Calculated properties

monoclinic ZrTi2Ga (space group P2/m, No. 10) by DFT-r2SCAN -> conventional cell volume 144.0 Å³, number of formula units Z 2, volume per atom 18.00 Å³
aluminum nitride by DFT-r2SCAN -> conventional cell volume 41.54 Å³, number of formula units Z 2